First-principles data

crystal  symmetry  case  theory  remark  result  lab value
ZnWN2  P63mc  temperature: 300  r2SCAN meta-GGA  -  lattice thermal conductivity in its best direction at 300 K by the Boltzmann equation in r2SCAN 25.96 W/(m K); mean lattice thermal conductivity with one isotope of each element at 300 K by the Boltzmann equation in r2SCAN 22.27 W/(m K); share of the heat-carrying phonons' scattering that is by four-phonon collisions at 300 K by the Boltzmann equation in r2SCAN 8.0 %; free path beyond which half of the heat is carried at 300 K by the Boltzmann equation in r2SCAN 41.6 nm; lattice thermal conductivity along a at 300 K by the Boltzmann equation in r2SCAN 25.96 W/(m K); lattice thermal conductivity along b at 300 K by the Boltzmann equation in r2SCAN 25.96 W/(m K)  -
ScPd3Zn2  Cmmm  -  r2SCAN meta-GGA  -  shear modulus 50 GPa; Young's modulus 133 GPa  -
amorphous Y15.2Al13.3Hf9.5O61.9  -  -  r2SCAN with HSE06's shift  a learned potential made the glass  computed Tauc gap 5.737 eV; refractive index at 633 nm 1.907  -
LaAlO3  P-1  -  r2SCAN meta-GGA  -  formation energy -3.52 eV/atom  LaAlO3 (perovskite, R-3c): formation enthalpy = -1801.6 kJ/mol (298 K)
LaYPt2Ga2 (0001) surface  P-3m1  a half-occupied layer of La termination above PtGa  r2SCAN meta-GGA  -  outer atoms move out from slab middle (La) -0.40 Å  -
Y6CSe2S3  C2/m  -  r2SCAN meta-GGA  -  colour CIELAB (L*) 57; colour CIELAB (a*) 29; colour CIELAB (b*) 16; colour CIELAB (C*) 33  -
monoclinic HfO2  -  N–Nb complex (N_O–Nb_Hf)  HSE06 hybrid DFT  -  binding energy (positive if they attract) (N_O(+4) + Nb_Hf(+1) → N_O–Nb_Hf(+5)) -0.80 eV; binding energy (positive if they attract) (N_O(+2) + Nb_Hf(+1) → N_O–Nb_Hf(+3)) -0.40 eV; binding energy (positive if they attract) (N_O(-1) + Nb_Hf(+1) → N_O–Nb_Hf(0)) 0.71 eV; binding energy (positive if they attract) (N_O(-1) + Nb_Hf(0) → N_O–Nb_Hf(-1)) 0.14 eV; binding energy (positive if they attract) (N_O(-1) + Nb_Hf(-1) → N_O–Nb_Hf(-2)) -0.23 eV  -
C2H14F2Fe2N2O10S2  P-1  -  HSE06 hybrid DFT  -  computed least direct gap 4.42 eV  -
C18H24N10O12Zn  P-1  -  r2SCAN+rVV10 shifted to the HSE06 gap  -  refractive index at 589 nm (at 24° from b) 1.51; refractive index at 589 nm (at 40° from a) 1.85; refractive index at 589 nm (at 36° from c) 2.04  -
Au8Ge2Bi  C2/m  -  r2SCAN meta-GGA  -  colour CIELAB (L*) 86; colour CIELAB (a*) 1; colour CIELAB (b*) 3; colour CIELAB (C*) 3  -
CoFeF4  P21/c  at 300 K  r2SCAN+U  -  frequency below which heat is carried in 100 nm grains (50%) 96 cm-1; frequency below which heat is carried in 100 nm grains (90%) 215 cm-1  -
C30H24N4  P-1  -  r2SCAN+rVV10 shifted to the HSE06 gap  -  refractive index at 589 nm (at 27° from b) 1.89; refractive index at 589 nm (at 19° from a) 2.06; refractive index at 589 nm (at 29° from c) 2.15  -
HfTaSi2  P4/mmm  -  PET-OMat-S (machine-learned potential)  -  lowest optical phonon at the zone centre (negative if imaginary) 100.8 cm⁻¹  -
NaBa2La2AsS4  C2/m  -  r2SCAN meta-GGA  -  formation energy -2.13 eV/atom  -
NbCo4Zn4  I4/mmm  -  r2SCAN meta-GGA  -  bulk modulus 142 GPa  -
SrIn2As2  P2/m  -  r2SCAN+rVV10 shifted to the HSE06 gap  -  computed onset above band gap 0.27 eV; onset of direct absorption at 10 per μm 2.07 eV; direct absorption at 589 nm 11 per μm; efficiency of an ideal solar cell 0.5 μm thick by direct absorption 24.0 %  -
Sr2Au3ZnSn4  P-4m2  -  r2SCAN meta-GGA  -  volume 24.8 Å³/atom  -
β-Po  -  -  HSE06 hybrid DFT  -  density of states within about 0.2 eV of the Fermi level 0.518 states/eV per atom; mean Fermi velocity 17.96 10⁵ m/s  -
PtCuAl  Fdd2  -  r2SCAN meta-GGA  -  field gradient Vzz (Cu) -3.81 ×10²¹ V/m²; field gradient's asymmetry (Cu) 0.98; quadrupole coupling size (Cu) 20.3 MHz; highest NQR line (Cu) 11.7 MHz; field gradient Vzz (Al) 1.28 ×10²¹ V/m²; field gradient's asymmetry (Al) 0.91  -
Ca2V2O7  P-1  -  r2SCAN meta-GGA  -  shear modulus 42 GPa; Young's modulus 106 GPa  -
CoSi2 (111) (Fm-3m) covered by Ir (100) (Fm-3m)  -  -  r2SCAN+rVV10  -  work of separation 4.89 J/m²; shortest distance across 2.27 Å; contact potential 0.495 eV  -
C14H19NO4  P21  -  r2SCAN+rVV10  -  energy above hull 133 meV/atom; cohesive energy 4.75 eV/atom; density 1.33 g/cm³  -
TaFeTe2  P3m1  ultrathin sheet, 1 layer  r2SCAN+D3(BJ)  -  cleavage energy 0.41 J/m2  -
C16H13Cl2P  P-1  -  r2SCAN+rVV10  -  formation energy -0.02 eV/atom  -
Ba2CuCl6  P21/c  -  HSE06 hybrid DFT  -  sizes of the largest moments within atomic spheres (Cu) 0.67 μB  -
Ca2Ru2CAs2  C2/m  -  r2SCAN meta-GGA  -  colour CIELAB (L*) 71; colour CIELAB (a*) 0.00; colour CIELAB (b*) -2; colour CIELAB (C*) 2  -
periclase (MgO)  -  B–H complex (B_Mg–H_i)  PBE0  -  transition level above valence band (+2/0) 3.70 eV  -
Ba3Rh(CN)3  P63/m  at 300 K  r2SCAN meta-GGA  -  median speed (heat carriers) 1.8 km/s  -
La2ZrS5  Pnma  -  r2SCAN meta-GGA  -  energy above hull 0.0 meV/atom; cohesive energy 5.84 eV/atom; density 4.95 g/cm³  density = 5.05 g/cm³
C10H12F8  P21/c  -  r2SCAN+rVV10  -  electron density of states mass 3.7 m_e; effective density of conduction states at 300 K 1.8e+20 per cm³; distance to the next conduction band 0.00 eV; hole mass 4.4 m_e; hole density of states mass 4.8 m_e; effective density of valence states at 300 K 2.7e+20 per cm³  -
C1b MnAuSn  -  -  r2SCAN meta-GGA  -  absorption of a small sphere in water (400 to 700 nm) 15 μm²/μm³; absorption of a small sphere in water (700 to 1350 nm) 11 μm²/μm³  -
Co3Al2Si  P4/mmm  (001) surface, ending in Co over Si and, on the other side, ending in Al over Co  r2SCAN meta-GGA  -  mean surface energy 2.59 J/m²; mean tensile surface stress averaged over directions 1.3 N/m  -